Simulation summary

When Ir2La5 (C2/c, #15) is calculated with r²SCAN, the Js is 0.020 T and the spin polarization P at the Fermi energy is 6 %.
When CuMnWO6 (P42nm) is calculated with r²SCAN+U, the Js is 0.25 T.
When Al4Mn2Sc5 (Pbam, #55) is calculated with r²SCAN, the Js is 0.34 T and the spin polarization P at the Fermi energy is -18 %.
We ran r²SCAN+U+rVV10 on Br6CsScV (P312, #149) and found that its Js is 0.11 T.
We ran r²SCAN on Eu2O7Ta2 (Cmcm, #63) and found that its Js is 1.06 T and its spin polarization P at the Fermi energy is 72 %.
When AuSiV6 (Pm-3, #200) is calculated with r²SCAN, the Js is 0.35 T and the spin polarization P at the Fermi energy is -2 %.
When TlZn2PuCl8 (R-3) is calculated with r²SCAN+U, the Js is 0.18 T.
When K4PuS8U3 (R-3m, #166) is calculated with r²SCAN+rVV10, the Js is 0.38 T.